## Ti3NbN4 (#221)
SevenNet-l3i5 (machine-learned potential) results
conventional cell volume (8 atoms): 80.06 Å³

## YVO4 (#13)
DFT-r2SCAN results
conventional cell volume: 140.4 Å³
number of formula units Z: 2
volume per atom: 11.70 Å³

## VCr3Rh20 (#42)
DFT-PBEsol results
conventional cell volume (96 atoms): 1266 Å³

## KYGeS3 (#62)
r2SCAN+rVV10 results
conventional cell volume: 604.6 Å³
number of formula units Z: 4

## Nb3Ag (#221)
PET-OMat-S (machine-learned potential) results
conventional cell volume: 72.60 Å³
number of atoms in the cell: 4
volume per atom: 18.15 Å³

## Ti4N (#221)
DFT-r2SCAN results
conventional cell volume (Z = 1): 71.90 Å³

## Sn2Ge5Te7 (R-3m)
DFT-PBEsol results
conventional cell volume (hexagonal axes, 42 atoms): 1142 Å³
volume per atom: 27.20 Å³

## TiCoCuSn (#216)
DFT-r2SCAN results
conventional cell volume (16 atoms): 227.2 Å³

## CoAgCu2 (#25)
EAM (force field) results
conventional cell volume (4 atoms): 53.26 Å³

## ordered Ga0.5Al0.5P0.75As0.25 (#6)
PET-MAD-S 1.6 (machine-learned potential) results
conventional cell volume: 335.6 Å³
number of atoms in the cell: 16

## Cs2CaPbBr6 (#225)
PET-OMAD-S (machine-learned potential) results
conventional cell volume: 1536 Å³
number of atoms in the cell: 40
volume per atom: 38.40 Å³

## Nb3Ni5Sb5 (#5)
DFT-PBEsol results
conventional cell volume: 499.5 Å³
number of formula units Z: 2

## SrCaNCl (#160)
PET-MAD-S 1.6+D3(BJ) (machine-learned potential) results
conventional cell volume (hexagonal axes, Z = 3): 248.1 Å³

## NiCrO3 (#14)
r2SCAN+rVV10 results
conventional cell volume (20 atoms): 185.2 Å³
volume per atom: 9.260 Å³

## Ba3Ti4O9 (#5)
r2SCAN+U results
conventional cell volume (Z = 2): 433.0 Å³
volume per atom: 13.53 Å³

## BaSrAlGa7 (#8)
DFT-PBE results
conventional cell volume: 452.6 Å³
number of formula units Z: 2
volume per atom: 22.63 Å³

## K2SeO (#187)
SevenNet-0 (machine-learned potential) results
conventional cell volume: 225.0 Å³
number of atoms in the cell: 8

## MgCdTe2 (P2/m)
DFT-r2SCAN results
conventional cell volume: 281.8 Å³
number of formula units Z: 2

## BaBi2O6 (#162)
vdW-DF-cx results
conventional cell volume: 157.1 Å³
number of atoms in the cell: 9

## CaNiGe (P4/nmm)
DFT-HSE06 results
conventional cell volume: 116.7 Å³
number of formula units Z: 2

## GaCr8Ti7F48 (#139)
r2SCAN+U results
conventional cell volume (128 atoms): 1939 Å³
volume per atom: 15.15 Å³

## YSbTe4 (P-6m2)
DFT-PBE results
conventional cell volume (Z = 1): 204.3 Å³
volume per atom: 34.05 Å³

## AgCuCoSn (F-43m)
DFT-PBEsol results
conventional cell volume (16 atoms): 234.8 Å³
volume per atom: 14.67 Å³

## Rb5Mn2O8(O2)2 (P-1)
DFT-r2SCAN results
conventional cell volume (19 atoms): 346.9 Å³

## Hf3TaC4 (#123)
DFT-PBEsol results
conventional cell volume: 94.87 Å³
number of formula units Z: 1

## Zn2In3 (#164)
N12 results
conventional cell volume (5 atoms): 113.0 Å³

## Mg2SnHg3Se3Te3 (#8)
PET-MAD-S 1.6 (machine-learned potential) results
conventional cell volume: 772.9 Å³
number of formula units Z: 2

## KHgF3 (#221)
DFT (LDA) results
conventional cell volume: 88.32 Å³
number of formula units Z: 1

## RuAsSe (#14)
DFT-HSE06 results
conventional cell volume (Z = 4): 206.7 Å³
volume per atom: 17.23 Å³

## Sc4La3GaO12 (#2)
DFT-PBEsol results
conventional cell volume: 270.2 Å³
number of atoms in the cell: 20
volume per atom: 13.51 Å³

## Sn24Ge7SiO40 (#1)
r2SCANh results
conventional cell volume: 1177 Å³
number of formula units Z: 1

## TbFe2SnO6 (Amm2)
PBE+U results
conventional cell volume: 265.6 Å³
number of atoms in the cell: 20